{"formula": "InZnIO6", "sg": "P42nm", "xc": "HSE06+D3", "magnetic moment [μB/formula unit]": 0.00}
{"formula": "CoIr", "sg": "I41/amd", "xc": "r²SCAN", "magnetic moment [μB/formula unit]": 1.68}
{"formula": "LiAlAsO4F", "sg": "P-1", "xc": "r²SCAN", "total spin moment per formula unit [μB]": 0.00}
{"formula": "ThNi3", "sg": "P63/mmc", "xc": "r²SCAN", "total magnetization per formula unit [μ_B]": 0.00}
{"formula": "Al2Cu3Co5", "sg": "Pm", "xc": "LDA", "remark": "another spin order may be lower", "net magnetic moment [μB/formula unit]": 6.01}
{"formula": "RuMo3", "sg": "Pm-3n", "xc": "r²SCAN", "net magnetic moment [μB/formula unit]": 0.00}
{"formula": "CuAg2SbTe4", "sg": "I-42m", "xc": "r2SCAN+rVV10", "net magnetic moment [μB per formula unit]": 0.00}
{"formula": "Li2LaCeS4", "sg": "P2/m", "xc": "r²SCAN", "net magnetic moment [μB/formula unit]": 1.00}